Calculated properties

Crystal & Space group & Method & Remark & Magnetic moment [μB/formula unit] \\
\hline
ClErO4Sb2 & P4/mmm, tetragonal & r²SCAN+SOC & another spin order may be lower & 2.95 \\
AgF4Li & C2/m, monoclinic & r2SCAN & - & 0.00 \\
MnN2Si & Pna2_1, orthorhombic & PBEsol & - & 0.00 \\
Fe2Ni3 & C2/m, monoclinic & r2SCAN & - & 7.96 \\
Li2O5Sc2Sr3Te2 & I4/mmm, tetragonal & r2SCAN & - & 0.00 \\
CoNi & R-3m & LDA & - & 2.25 \\
Hg2Mg3Se5 & Imm2, orthorhombic & r²SCAN+rVV10 & - & 0.00 \\
Rh2SnAs & P21/c & r2SCAN & - & 0.00 \\
FeSi & Pm-3m, cubic & r2SCAN & - & 0.00 \\
CaNbPd6 & Fm-3m, cubic & PBEsol & - & 0.00 \\
F4MgO4P2 & I-4, tetragonal & r²SCAN+rVV10 & - & 0.00 \\
CaO6Ti3 & Ia-3, cubic & r2SCAN & the magnetic order is undecided & 0.00 \\